DFT results

According to r2SCAN, TiOF (titanium(III) oxyfluoride) [P4/mmm] has a plasma energy (minimum over polarisation directions) of 1.45 eV, a plasma frequency anisotropy ω_p,mid/ω_p,max along the principal axes of 1, a fraction of incident solar radiation absorbed by a flat surface of 31 %, a −ε_1/ε_2 at 555 nm of 1.97 and a 555 nm reflectivity of 48 %.

According to r2SCAN, GdBiO₄ [P2₁/c] has a zz component of the Gd electric-field-gradient tensor in its principal axis system of 10.6 ×10²¹ V/m², a Gd quadrupolar asymmetry parameter η_Q of 0.65, an absolute value of the nuclear quadrupole coupling constant of gadolinium of 327 MHz, a max. NQR freq. (Gd) of 175 MHz, a zz component of the Bi electric-field-gradient tensor in its principal axis system of 11.9 ×10²¹ V/m² and a Bi quadrupolar asymmetry parameter η_Q of 0.45.

At the r2SCAN+U level, NaCu₂SnF₈ [Cmmm] shows an absolute value of the nuclear quadrupole coupling constant of copper of 62.9 MHz, a max. NQR freq. (Cu) of 32.0 MHz, a zz component of the Sn electric-field-gradient tensor in its principal axis system of 9.45 ×10²¹ V/m² and a Sn quadrupolar asymmetry parameter η_Q of 0.22.

At the r2SCAN+U level, double perovskite La₂ZnMnO₆ (temperature: 300 K) shows a 50% thermal conductivity accumulation frequency of 52 cm⁻¹ and a 90% thermal conductivity accumulation frequency of 214 cm⁻¹.

According to r2SCAN and r2SCAN+rVV10, ordered Mg₀.₂₅Zn₀.₇₅Te [I-42m] has a max. EO coefficient r_ij of 3.65 pm/V, a (n³r)_max of 67.6 pm/V and a maximum electro-optic figure of merit n³r/ε (ε along the field) of 7.12 pm/V.

At the r2SCAN level, PrPd₃S₄ [Pm-3n] shows a zz component of the Pr electric-field-gradient tensor in its principal axis system of 0.00 ×10²¹ V/m², a zz component of the S electric-field-gradient tensor in its principal axis system of -12.3 ×10²¹ V/m², a S quadrupolar asymmetry parameter η_Q of 0.00, an absolute value of the nuclear quadrupole coupling constant of sulfur of 20.7 MHz and a max. NQR freq. (S) of 10.3 MHz.

According to r2SCAN shifted to the HSE06 gap, Zn2PdF8 [C2/m] has a n(0) of 1.80, an electronic part of the relative permittivity (ε_el) of 3.23, a refractive index at 589 nm of 1.86, a birefringence Δn at long wavelengths of 0.138, a birefringence at 589 nm of 0.164 and an Abbe number (ν_d) of 17.

According to r2SCAN, DyMoC₂ [Pnma] (remark: 4f levels left out) has a calculated E_gap of 0.0 eV.

At the r2SCAN shifted to the HSE06 gap level, ordered KIn₀.₅Ga₀.₅F₃ [R-3] shows a n(0) of 1.60, an electronic part of the relative permittivity (ε_el) of 2.57, a refractive index at 589 nm of 1.64, a birefringence Δn at long wavelengths of 0.016, a birefringence at 589 nm of 0.026 and an Abbe number (ν_d) of 23.

At the r2SCAN+rVV10 with HSE06 band edges level, Te vacancy in Sb2TeSe2 [R3m] (in the growth that favours it most) (remark: further charges may be stable) shows a formation energy in the +2 charge state with the Fermi level at the valence band maximum of 0.61 eV and a formation energy in the 0 charge state with the Fermi level at the valence band maximum of 1.35 eV.

According to r2SCAN+rVV10, an anti-ThCr2Si2-type Gd₂BiO₂ (001)/monoclinic CuAl (001) stack has a work of separation per unit area of 2.71 J m⁻², a shortest interatomic distance across the interface of 2.77 angstrom and a Φ(Gd₂BiO₂) − Φ(CuAl) of -0.72 eV.

At the r2SCAN+rVV10 level, AgPtSe₄ [Imma] shows an average volume of silver atoms by Bader partitioning of 20.0 Å³, an average volume of platinum atoms by Bader partitioning of 17.4 Å³ and an average volume of selenium atoms by Bader partitioning of 26.6 Å³.

At the HSE06 level, Zn₃S₂Se [I-4m2] ((100)-plane biaxial strain: -1.5%, cell clamped out of plane) shows a calculated E_g (direct) of 3.043 eV.

At the r2SCAN+rVV10 level, CeHBrCl [P-6m2] shows a closest Ce–H contact distance of 2.31 angstrom, a closest Ce–Cl contact distance of 2.90 angstrom and a closest Ce–Br contact distance of 3.03 angstrom.

At the r2SCAN+rVV10 level, Fm-3m MgO(100) on P-3m1 Ge2Sb2Te5(0001) shows a work of separation per unit area of 0.32 J m⁻², a shortest interatomic distance across the interface of 3.39 angstrom and an interface dipole potential step ΔV of -0.06 eV.

According to r2SCAN, Cd substituting for Ga in Ta10Ga6N [P-31m] (1 in 12) has a substitution energy E_sub of 2.3 eV.

At the r2SCAN+rVV10 level, Rb2TlTaS4 [I-4] shows an average volume of rubidium atoms by Bader partitioning of 30.8 Å³, an average volume of thallium atoms by Bader partitioning of 35.6 Å³, an average volume of tantalum atoms by Bader partitioning of 14.9 Å³ and an average volume of sulfur atoms by Bader partitioning of 38.4 Å³.

At the r2SCAN level, CaUO₂(SeO₃)₂ [P-1] shows a hole effective mass at 22° from [110] of 4.1 m0, a hole effective mass at 21° from [111] of 12 m0 and a hole effective mass at 22° from [1−10] of 20 m0.

According to r2SCAN, Ti5NiSb3 [P63/mcm] has a crystallographic density D_x of 7.06 g/cm3, a decomposition energy ΔE_d (compound minus competing phases) of 4 meV per atom, an energy of cohesion of 4.54 eV per atom and an electronic DOS g(E_F) of 0.65 per eV per atom.

According to r2SCAN, Sc3GeSe2 [Immm] has a closest Sc–Ge contact distance of 2.67 angstrom and a closest Sc–Se contact distance of 2.74 angstrom.

According to r2SCAN, GdAlH₆ [R-3m] has a m_e* (∥ ab) of 0.31 m0 and a c-axis electron effective mass of 1.5 m0.

At the G0W0 from HSE06 level, SrFeO3 [Pm-3m] (start: HSE06) shows a splitting between majority- and minority-spin conduction band edges in HSE06-based G0W0 of 0.72 eV and a splitting between majority- and minority-spin valence band edges in HSE06-based G0W0 of 0.47 eV.

At the PBEsol+DMFT level, ordered VS₁.₅Te₀.₅ [P3m1] shows a largest screened d-shell local moment in the paramagnetic phase of 0.861 μB, a largest instantaneous d-shell magnetic moment of 2.024 μB and an effective mass enhancement of 1.701.

At the r2SCAN level, Rb₂KAu₃Bi₂ [R-3m] shows a formation energy from the elements of -0.4 eV per atom.